First-principles data

Q: What does r²SCAN give for LaTaGe3 (P63/mmc)?
A: The imaginary dielectric function ε2 (interband only) at 0.5 eV is 26, the imaginary dielectric function ε2 (interband only) at 0.75 eV is 28, the imaginary dielectric function ε2 (interband only) at 1 eV is 24, the imaginary dielectric function ε2 (interband only) at 1.25 eV is 14, the imaginary dielectric function ε2 (interband only) at 1.5 eV is 18 and the imaginary dielectric function ε2 (interband only) at 2 eV is 25.

Q: What does r²SCAN give for TiVPd4 (Pmmm)?
A: The mean Bader charge on titanium atoms is 1.46 e, the mean Bader charge on vanadium atoms is 1.16 e and the mean Bader charge on palladium atoms is -0.66 e.

Q: What does r2SCAN with HSE06's shift give for a-Ge–Se–S (40 at.% Ge, 26 at.% Se and 34 at.% S) (remark: a learned potential made the glass)?
A: The optical constant n at 1550 nm is 2.599.

Task: estimate the r²SCAN result for SrAg6P2 (P4/mmm) (remark: metallic, and in good metals electrons carry most of the heat).
Answer: B/G 2.81, longitudinal sound velocity 3.97 km s⁻¹, transverse sound velocity 1.95 km s⁻¹, average sound velocity 2.19 km s⁻¹, Debye temperature 245 K and minimum lattice thermal conductivity 0.62 W m-1 K-1

Task: estimate the r2SCAN+rVV10 result for Cs2Ag2HfS4 (C222) (calculated at 300 K).
Answer: 100 × F_cubic/F_harmonic at classical thermal displacements 20, percentage contribution of four-phonon processes to the scattering of heat-carrying phonons 21 and Wigner coherence term as a percentage of total κL 13

Task: estimate the r²SCAN result for a random alloy of Y1.5Gd0.5O3 (Ia-3).
Answer: volume per atom 15.1 A^3/atom

Task: estimate the r²SCAN result for Ni3Pt4Sn (I4/mmm).
Answer: abs(m_spin) on Pt (SOC) 0.22 Bohr magnetons and net μ_spin (SOC) 3.10 μB per formula unit

Task: estimate the r²SCAN result for CaLa6Y (P4/mmm).
Answer: elastic constant C11 38.5 GPa, elastic constant C12 16.5 GPa, elastic constant C13 16.5 GPa, elastic constant C33 40.7 GPa, elastic constant C44 24.6 GPa and elastic constant C66 24.8 GPa

Q: What does r²SCAN give for TiCoAl (P63/mmc)?
A: The mean Bader charge on titanium atoms is 1.19 e, the mean Bader charge on cobalt atoms is -1.55 e and the mean Bader charge on aluminum atoms is 0.36 e.

Task: estimate the HSE06 result for C13H8CuF3N2Se (C2/m).
Answer: calculated smallest direct gap 1.83 eV and bandgap calculated with spin–orbit coupling (SOC) 1.82 eV

Task: estimate the r²SCAN result for WMoNiP3 (C2/m).
Answer: P 3p PDOS per atom integrated over occupied states 3.5 and barycentre of the filled part of the P 3p band referenced to the Fermi energy -4.72 eV

Task: estimate the r²SCAN result for MgIn2F4 (I4/mmm).
Answer: Bader volume averaged over Mg sites 4.3 Å3, Bader volume averaged over In sites 27.5 Å3 and Bader volume averaged over F sites 14.1 Å3

Q: What does r²SCAN give for ScTa2Mn9 (R-3m)?
A: The largest spin magnetic moment in an atom-centered sphere is 3.36 Bohr magnetons.

Q: What does r2SCAN with HSE06 band edges give for the oxygen self-interstitial in InGaO3 (R-3) (at the defect's most favorable μ limit)?
A: The formation energy E_f of the defect with charge +2 for a Fermi level at the top of the valence band is 1.56 eV, the formation energy E_f of the defect with charge +1 for a Fermi level at the top of the valence band is 2.25 eV, the formation energy E_f of the defect with charge 0 for a Fermi level at the top of the valence band is 3.42 eV, the formation energy E_f of the defect with charge -1 for a Fermi level at the top of the valence band is 6.75 eV and the formation energy E_f of the defect with charge -2 for a Fermi level at the top of the valence band is 9.83 eV.

Q: What does r²SCAN give for ErAs(001)/GaAs(001) interface with As termination and O substituted for As (0.78×10¹⁴/cm²) (remark: the reference site may not be converged; an idealized interface; this method failed its lab check on Si and Ge)?
A: The E_seg (relative to bulk GaAs) is -2.78 eV and the E_seg (relative to bulk ErAs) is -1.10 eV.

Task: estimate the r²SCAN result for MgRuP (Pnma).
Answer: elastic constant C11 270 GPa, elastic constant C12 85.7 GPa, elastic constant C13 83.9 GPa, elastic constant C22 263 GPa, elastic constant C23 140 GPa and elastic constant C33 276 GPa

Task: estimate the HSEsol result for a neutral vacant calcium site in Ca3TaNb3N8 (R-3m) (30-atom host supercell).
Answer: density of electronic states g(E) within roughly 0.4 eV on either side of the Fermi level 0.182 states/eV per atom

Task: estimate the HSE06 result for Tl3TbAc2Te6 (C2/m) (remark: 4f levels left out).
Answer: calculated bandgap energy 1.45 eV

Task: estimate the r²SCAN result for Hf2TaN4 (Fd-3m).
Answer: ε′(633 nm) 2.4 and imaginary permittivity ε″ at 633 nm 1.7

Q: What does r2SCAN+U+rVV10 give for Fr3FeBr5 (Ibam)?
A: The E_hull is 14 meV atom⁻¹, the crystal density is 5.21 g/cm³ and the E_form (SOC) is -1.630 eV per atom.

Q: What does HSE06 give for C2H6Se2 (Fdd2)?
A: The calculated bandgap energy is 3.06 eV.

Q: What does r²SCAN give for Sr2Mg3Rh2 (C2/m)?
A: The shortest Mg–Rh bond length is 2.70 Å and the shortest Sr–Rh bond length is 3.11 Å.

Q: What does r2SCAN with HSE06 band edges give for Ni4B3 on Ge(111) (remark: this method failed its lab check)?
A: The electron Schottky barrier is 0.58 eV and the hole Schottky barrier is 0.07 eV.

Task: estimate the r²SCAN result for Y2RuIrGa (Imm2).
Answer: imaginary dielectric function ε2 (interband only) at 3 eV 17 and imaginary dielectric function ε2 (interband only) at 5 eV 7.1